Calculated properties

At the r2SCAN+rVV10 with HSE06 band edges level, F-43m GaP(110) on Cmcm InPO4(112), fit 2 shows a valence band discontinuity ΔE_v (positive if higher in GaP) of 2.67 eV and a conduction band discontinuity ΔE_c (positive if higher in GaP) of 0.355 eV.